Cm2AsS (R-3m) | r2SCAN | net moment 0.00 μB per formula unit
CoPa2MoO8 (I-4) | r2SCAN+U shifted to the HSE06 gap | refractive index at 589 nm (across c) 2.50 | refractive index at 589 nm (along c) 2.53
N2OTi6 (P-31m, trigonal) | r2SCAN | plasma energy (a) 2.7 eV | plasma energy (c) 3.7 eV
ZrTiSbAs (P-6m2) | r2SCAN | unscreened plasma energy of free electrons 2.13 eV | least unscreened plasma energy over polarisations 1.75 eV | lowest plasmon 17.96 eV | sunlight absorbed by an opaque piece 48 % | daylight through a 10 nm film 27 % | width of hyperbolic range 0.00 eV
Sr-Co-Ga compound SrCo2Ga3 (P6/mmm, hexagonal), (20-21) face | r2SCAN | surface energy 0.99 J/m2
strontium magnesium copper arsenide Sr2MgCu3As4 (P-4m2, tetragonal), neutral Cu-site vacancy (5-fold site), 40-atom cell, from the pure elements | PBEsol | formation energy 0.42 eV
BaMn2V2O8 (R-3) | r2SCAN+U (remark: without LO-TO splitting) | highest zone-center phonon frequency 948 cm-1
AgAu2TeSe3I (Cm), +3% uniaxial strain along [001] | HSE06 | computed smallest direct gap 1.512 eV
CaGa2O7Sb2 (R32, rhombohedral) | r2SCAN (remark: signs depend on the cell's orientation) | second-harmonic coefficient (d11) -3.26 pm/V
Mo (110)/Ti5Si3 (10−10) | r2SCAN+rVV10 | work of separation 4.63 J/m² | work of adhesion (at most twice the metal's surface energy) 4.63 J/m² | contact angle 68 degrees | spacing 1.96 Å
Ba7Ti(BO3)6 (R-3), at 300 K | r2SCAN | lattice thermal conductivity (a) 1.1 W/(m K) | lattice thermal conductivity (b) 1.1 W/(m K) | lattice thermal conductivity (c) 1.2 W/(m K)
rubidium thallium cerium selenide Rb2TlCeSe4 (P2/m, monoclinic) | r2SCAN+rVV10 | sizes of spin moments (with spin-orbit coupling, Ce) 0.73 μB